Simulation summary

[r2SCAN+rVV10] CsAuI2 [C2/m, monoclinic]: Cs 5p electron count per atom (filled states) = 6.0, barycentre of the filled part of the Cs 5p band referenced to the valence band edge Ev = -7.83 eV, Au 5d electron count per atom (filled states) = 9.7, barycentre of the filled part of the Au 5d band referenced to the valence band edge Ev = -2.20 eV, I 5p electron count per atom (filled states) = 5.5, barycentre of the filled part of the I 5p band referenced to the valence band edge Ev = -1.58 eV
[r2SCAN] RbNa3Li12Si4O16 [I4/m, tetragonal]: cell volume per atom = 10.3 A^3/atom
[r2SCAN on a learned potential's paths] Sc5Si3 [P63/mcm], Sc migration by the vacancy mechanism, path: the easiest: Em = 1.28 eV
[r2SCAN] Zr2NbSi2 [P4/mbm, tetragonal]: cell volume per atom = 17.7 A^3/atom
[r2SCAN] β-yttrium(III) fluoride: F_vib(50 K) = 51 meV atom⁻¹, F_vib(100 K) = 49 meV atom⁻¹, F_vib(200 K) = 39 meV atom⁻¹, F_vib(298 K) = 21 meV atom⁻¹, F_vib(600 K) = -77 meV atom⁻¹, F_vib(1000 K) = -263 meV atom⁻¹
[r2SCAN] NiPt6Si2 [C2/m, monoclinic]: hyperbolic window width = 0.00 eV, mean imaginary part of the interband dielectric function from 800 to 2500 nm = 48
[rev-vdW-DF2] Zr3SSe5 [P3m1, trigonal] (remark: doubtful: it includes the strain energy of another functional's geometry): formation enthalpy = -1.44 eV atom⁻¹
[PET-OMat-S (machine-learned potential)] Sc3NiCu2 [P4/mmm, tetragonal]: lowest ω_opt(Γ) (< 0 if imaginary) = 90.36 1/cm
[r2SCAN] DyNiSi2 [Cmcm, orthorhombic]: shear elastic modulus = 73.4 GPa, elastic modulus = 186 GPa, Poisson's ratio (μ) = 0.27, mass density = 7.19 g/cm^3, bulk modulus of elasticity = 133 GPa, A^U = 0.27
[r2SCAN] BaCaPbBi [Pmmm, orthorhombic] (remark: without LO-TO splitting): ω_max(Γ) = 133 1/cm
[r2SCAN] YScNi2Zn [Imm2, orthorhombic]: Vzz(Ni) = 5.76 ×10²¹ V/m², quadrupole asymmetry parameter for nickel = 0.16, magnitude of CQ(Ni) = 22.6 MHz, highest-frequency Ni NQR line = 11.3 MHz, Vzz(Zn) = 8.02 ×10²¹ V/m², quadrupole asymmetry parameter for zinc = 0.59
[r2SCAN0] Pd3P2S8 [P-3m1]: formation enthalpy = -0.49 eV atom⁻¹
[PBEsol] Na3AuSe2 [R-3c, rhombohedral]: calculated E_gap = 1.90 eV
[r2SCAN with independent particles and HSE06's gap, where absorption reaches 1 per μm] CaGe2O5 [Pbam], gap: HSE06, wavelength: 589, thickness: 500: optical absorption edge taken at α = 1 μm⁻¹ = 5.07 eV
[GAM] CdHg2Te2Se [Cmc21]: formation enthalpy = -0.18 eV atom⁻¹
[PBEsol] Ta5Ru [Cmmm], +4.5% uniaxial strain along [100]: lowest ω_opt(Γ) (< 0 if imaginary) = 102.9 1/cm
[r2SCAN] BaIrAl3 [Pm-3m, cubic]: optical absorption per unit volume of a small spherical particle in water between 400 and 700 nm = 9.3 μm²/μm³, optical absorption per unit volume of a small spherical particle in water between 700 and 1350 nm = 5.5 μm²/μm³
[r2SCAN+U] CaLa2Cu2O6 [I4/mmm, tetragonal]: cell volume per atom = 12.8 A^3/atom
[HSEsol] Cu2CdGeSSe3 [Cm], (010) surface, 8.0 Å film: calculated Eg (direct) = 1.938 eV
[r2SCAN+rVV10] La6GeSb2S3 [C2/m, monoclinic]: La 5d electron count per atom (filled states) = 2.0, La 4f electron count per atom (filled states) = 0.2, barycentre of the filled part of the La 4f band referenced to the Fermi energy = -2.05 eV, Ge 4s electron count per atom (filled states) = 1.3, barycentre of the filled part of the Ge 4s band referenced to the Fermi energy = -7.53 eV, Ge 4p electron count per atom (filled states) = 3.0
[PBEsol] Zr2InN MAX phase, under uniaxial strain of +1% in the [0001] direction: mean density of states in a window of roughly ±0.2 eV centred on EF = 0.405 states/eV per atom, energy relative to the unstrained structure = 0.914 meV atom⁻¹, uniaxial tensile stress (negative in compression) = 1.731 GPa
[r2SCAN+rVV10] Au4MoTe2S2 [P-3, trigonal], spin polarization neglected: calculated E_gap = 0.31 eV
[r2SCAN] TiSn9O20 [C2/m, monoclinic], absolute temperature 600 K: intragranular κ_lat along the a axis (grain size 100 nm) = 8.2 W/m-K, grain-interior phonon thermal conductivity parallel to b at 100 nm grain size = 7.6 W/m-K, lattice thermal conductivity along the c axis within a single 100 nm grain = 7.1 W/m-K
[HSE06] Mg3CdO4 [Pmmm, orthorhombic]: calculated E_gap = 3.44 eV